According to r2SCAN, Bi3TiO7 [C2221] has a volume of the conventional unit cell (44 atoms) of 616.4 Å³.
According to MACE-MPA-0 (machine-learned potential), WMoN2 [Imm2] has a volume of the conventional unit cell of 236.8 Å³ and a number of formula units Z of 6.